DFT results

monoclinic Sr3In2Sn4 (No. 12) was studied in DFT-r2SCAN, where its color coordinate L* equals 74, its a* (CIELAB colour) equals -1, its b* value equals -1 and its C* value in CIELAB color space equals 2. Y3ScIn12 (P4/mmm) was studied in DFT-r2SCAN, where its color coordinate L* equals 88, its a* (CIELAB colour) equals 0.00, its b* value equals 4 and its C* value in CIELAB color space equals 4. Within DFT-r2SCAN, VNiZn (I4mm) is found to have a color coordinate L* of 79, an a* (CIELAB colour) of -4, a b* value of -1 and a C* value in CIELAB color space of 4. Within DFT-r2SCAN, orthorhombic W6MoCr (No. 65) is found to have a color coordinate L* of 79, an a* (CIELAB colour) of 0.00, a b* value of 0.00 and a C* value in CIELAB color space of 0.00. Within DFT-r2SCAN, MgPt5Zn2 (I4/mmm) is found to have a color coordinate L* of 84, an a* (CIELAB colour) of -1, a b* value of 1 and a C* value in CIELAB color space of 2. tetragonal PrRu2Si2 (No. 139) was studied in DFT-r2SCAN, where its color coordinate L* equals 75, its a* (CIELAB colour) equals -4, its b* value equals 12 and its C* value in CIELAB color space equals 12. Ca3CuAu6Ge4 (Imm2) was studied in DFT-r2SCAN, where its color coordinate L* equals 77, its a* (CIELAB colour) equals 1, its b* value equals 0.00 and its C* value in CIELAB color space equals 1. HfZn (Pm-3m) was studied in DFT-r2SCAN, where its color coordinate L* equals 80, its a* (CIELAB colour) equals -2, its b* value equals 2 and its C* value in CIELAB color space equals 2. Within DFT-r2SCAN, AuSnP2 (C2/m) is found to have a color coordinate L* of 75, an a* (CIELAB colour) of -1, a b* value of 1 and a C* value in CIELAB color space of 1. tetragonal Mg5Zn4Al4 (No. 87) was studied in DFT-r2SCAN, where its color coordinate L* equals 92, its a* (CIELAB colour) equals -1, its b* value equals -2 and its C* value in CIELAB color space equals 2. Within DFT-r2SCAN, hexagonal Zr3PtCu2Al3 (No. 189) is found to have a color coordinate L* of 77, an a* (CIELAB colour) of 2, a b* value of 1 and a C* value in CIELAB color space of 2. orthorhombic Rh6In5Ga (No. 65) was studied in DFT-r2SCAN, where its color coordinate L* equals 74, its a* (CIELAB colour) equals 2, its b* value equals 4 and its C* value in CIELAB color space equals 5. Within DFT-r2SCAN, rhombohedral SrIrPd2Ga4 (No. 166) is found to have a color coordinate L* of 78, an a* (CIELAB colour) of -4, a b* value of 12 and a C* value in CIELAB color space of 13. Within DFT-r2SCAN, monoclinic Ba2Pd6ZnBi (No. 12) is found to have a color coordinate L* of 79, an a* (CIELAB colour) of -1, a b* value of 2 and a C* value in CIELAB color space of 2. Within DFT-r2SCAN, tetragonal Sr2Au4ZnSi3 (No. 115) is found to have a color coordinate L* of 79, an a* (CIELAB colour) of -1, a b* value of -1 and a C* value in CIELAB color space of 1. Within DFT-r2SCAN, Li2ZnSn2 (I41/amd) is found to have a color coordinate L* of 77, an a* (CIELAB colour) of 2, a b* value of -4 and a C* value in CIELAB color space of 5. Within DFT-r2SCAN, Ca2Pd6Zn9 (P6/mmm) is found to have a color coordinate L* of 84, an a* (CIELAB colour) of 0.00, a b* value of 9 and a C* value in CIELAB color space of 9. Within DFT-r2SCAN, tetragonal Au2Zn2In (No. 139) is found to have a color coordinate L* of 90, an a* (CIELAB colour) of -1, a b* value of 1 and a C* value in CIELAB color space of 2. hexagonal Er5Ge3C (No. 193) was studied in DFT-r2SCAN, where its color coordinate L* equals 72, its a* (CIELAB colour) equals -3, its b* value equals -3 and its C* value in CIELAB color space equals 4. Within DFT-r2SCAN, tetragonal V5GaB2 (No. 140) is found to have a color coordinate L* of 77, an a* (CIELAB colour) of 0.00, a b* value of 0.00 and a C* value in CIELAB color space of 0.00. LiCeNi4 (F-43m) was studied in DFT-r2SCAN, where its color coordinate L* equals 81, its a* (CIELAB colour) equals 1, its b* value equals 5 and its C* value in CIELAB color space equals 5. tetragonal CoNiSi4 (No. 123) was studied in DFT-r2SCAN, where its color coordinate L* equals 66, its a* (CIELAB colour) equals -2, its b* value equals -8 and its C* value in CIELAB color space equals 9. monoclinic Hf2Zr2C3 (No. 12) was studied in DFT-r2SCAN, where its color coordinate L* equals 70, its a* (CIELAB colour) equals 0.00, its b* value equals 1 and its C* value in CIELAB color space equals 1. SrCu2P2 (P4/nmm) was studied in DFT-r2SCAN, where its color coordinate L* equals 59, its a* (CIELAB colour) equals 15, its b* value equals -8 and its C* value in CIELAB color space equals 17.